Simulation summary

crystal	symmetry	case	functional	remark	result
tetragonal LiInO2	-	-	r²SCAN	-	volume 10.9 Å³/atom
Ca2PdSn3	Cm	119Sn Mössbauer parameters	r²SCAN	-	mean isomer shift against CaSnO3 or SnO2 2.08 mm/s
CaAu2ZnAl	I-4m2	-	r²SCAN	-	energy of formation -0.61 eV/atom
AuCoF6	P-1	freestanding sheet, 1 monolayer	GGA-PBEsol	-	computed band gap 0.74 eV
Ti2TaP2	P4/mbm	-	r²SCAN	-	states at Fermi level with spin-orbit coupling 0.53 per eV per atom; cohesive energy with spin-orbit coupling 5.79 eV/atom
Co2TiSe3	P21/m	-	r²SCAN+rVV10	-	states at the Fermi level per eV per atom of its element (Co 3d) 0.58; states at the Fermi level per eV per atom of its element (Ti 3d) 0.27; states at the Fermi level per eV per atom of its element (Se 4p) 0.11
AuNb2Te4	P3m1	-	r²SCAN+rVV10	-	exfoliation energy 26.6 meV/Å²; exfoliation energy 47 meV/atom; exfoliation energy from a better stacking 27.5 meV/Å²; layer states at Fermi level 0.49 per eV per atom; layer step in vacuum level 0.09 eV
CsTl3Br4	Cmmm	-	r²SCAN+rVV10	-	electrons per atom (filled shells, Cs 5p) 6.0; band centre from the valence band top (filled shells, Cs 5p) -7.23 eV; electrons per atom (filled shells, Tl 6s) 2.0; band centre from the valence band top (filled shells, Tl 6s) -3.70 eV; electrons per atom (filled shells, Tl 6p) 0.8; electrons per atom (filled shells, Br 4p) 5.5
B4P3As	P3m1	+2.4% [11-20]/[1-100] shear strain	evGW0@r²SCAN	-	computed smallest direct gap 3.173 eV
scheelite-type BaMoO4	I41/a	interstitial O, in the growth that favours it most	r²SCAN with HSE06 band edges	-	formation energy with Fermi level at valence band top (charge +4) -0.09 eV; formation energy with Fermi level at valence band top (charge +3) -0.13 eV; formation energy with Fermi level at valence band top (charge +2) 0.48 eV; formation energy with Fermi level at valence band top (charge +1) 1.21 eV; formation energy with Fermi level at valence band top (charge 0) 2.29 eV; formation energy with Fermi level at valence band top (charge -1) 5.50 eV
Na2Cu2ZrS4	C2/m	at 300 K	r²SCAN	-	median free path (heat carriers) 12 nm; median speed (heat carriers) 2.8 km/s; median lifetime (heat carriers) 4.3 ps
AuCuAl	Ama2	-	EAM (force field)	-	shear modulus (Hill average) 29.48 GPa; Young's modulus (Hill average) 81.16 GPa; Poisson's ratio (Hill average) 0.377; longitudinal speed of sound in a polycrystal 3.799 km/s; transverse speed of sound in a polycrystal 1.689 km/s; elastic Debye temperature 228.1 K
NpF5	I4/m	-	r²SCAN+rVV10	-	net moment 0.00 μB/atom
BiMg2VO6	Pnma	-	r²SCAN	-	bulk modulus 87 GPa
ZrNi4Al2	P21/m	-	r²SCAN	-	permittivity at 633 nm (ε1) -0.74; permittivity at 633 nm (ε2) 19
Sc2CoAg	P4/mmm	-	r²SCAN	-	colour CIELAB (L*) 72; colour CIELAB (a*) 3; colour CIELAB (b*) 1; colour CIELAB (C*) 3
Ba2Nd2Fe4O11	Cmmm	-	r²SCAN+U shifted to the HSE06 gap	-	refractive index at long wavelengths 2.20; electronic permittivity 4.83; refractive index at 589 nm 2.28; birefringence at long wavelengths 0.023; birefringence at 589 nm 0.027; Abbe number 18
NiTaO4	P2/c	-	r²SCAN	the magnetic order is undecided	largest atomic moment 0.89 μB; magnetisation 0.19 T; lead of parallel spins over the best other order 0.0 meV per magnetic atom
ordered Ba0.2Sr0.8O	C2/m	-	HSE06	-	computed least direct gap 4.44 eV
Mg5MnRh6	Cmmm	-	r²SCAN	-	elastic constant (C44) 87.3 GPa; elastic constant (C55) 87.0 GPa; elastic constant (C66) 55.1 GPa
KNiAu3(CN)6	P312	-	r²SCAN	-	electron density of states mass 0.34 m_e; effective density of conduction states at 300 K 4.9e+18 per cm³; distance to the next conduction band of its spin 0.51 eV; distance to the conduction bottom of the other spin 0.04 eV; hole mass 1.3 m_e; hole density of states mass 1.3 m_e
a-AlNO (atomic ratio Al:N:O = 42.9:14.3:42.9)	-	O-site Cl, mean across sites, Fermi energy at the valence band edge, with molecular Cl2 and molecular O2 as reference states	HSE06	this method failed its lab check in oxides; a learned potential made the glass; the carrier often lies away from the defect	formation energy (charge 0) 6.04 eV; formation energy (charge -1) 10.15 eV
Ti6ZnTe2	P-62m	-	r²SCAN	-	interband ε2 (0.5 eV) 74; interband ε2 (0.75 eV) 55; interband ε2 (1 eV) 43; interband ε2 (1.25 eV) 32; interband ε2 (1.5 eV) 27; interband ε2 (2 eV) 21
VWRuPt	Pmmm	-	r²SCAN	-	width of hyperbolic range 0.00 eV; mean interband ε2 from 800 to 2500 nm 31